Computed values

At the HSE06 level, a neutral As-on-Pt antisite (4-fold site) in BaPt2As2 [I4/mmm] (30-atom cell) shows a density of states within about 0.4 eV of the Fermi energy of 0.290 states/eV per atom.
According to r²SCAN, Ce2Rh6H [Fm-3m, cubic] has a density of electronic states at εF of 0.78 per eV per atom.
According to r²SCAN, C14H12O8S4 [P-1] has an orientationally averaged effective hole mass (harmonic average) of 2.203 mₑ.
According to r²SCAN, SrSnSi3O9 [P-6c2, hexagonal] (T/K = 600) has a phonon thermal conductivity of 2.2 W/m-K, a phonon thermal conductivity of the isotopically pure crystal of 2.2 W/m-K, a lattice thermal conductivity at a grain size of 100 nm of 1.8 W/m-K, a thermal diffusivity due to phonons of 0.82 mm²/s, a CV per unit volume of 2.68 MJ/(m³ K) and a heat-capacity-weighted relative anharmonic linewidth (% of phonon frequency) of 3.5.
According to a search for hops corrected in HSE06 (with a learned potential, which alone relaxed some or all structures), corundum-type gallium(III) oxide (ion: Cu, by: interstitial, directions: 1) has a copper interstitial migration energy along the most favorable pathway (HSE06) of 1.32 eV.
At the r²SCAN level, SrMnAl3 [Pm-3m, cubic] shows an elastic constant C11 of 181 GPa, an elastic constant C12 of -8.4 GPa and an elastic constant C44 of 22.0 GPa.
At the HISS level, ordered Cd0.4Zn0.6S (100) [C2, monoclinic] (13.2-Å-thick slab) shows a theoretical energy gap of 2.6 eV.
At the r²SCAN+rVV10 with HSE06 band edges level, the tetragonal Sr2ZnN2(110)/InSe(0001) [P63/mmc] heterointerface shows a valence-band edge of Sr2ZnN2 above that of InSe of 1.00 eV and a conduction-band edge of Sr2ZnN2 above that of InSe of 1.50 eV.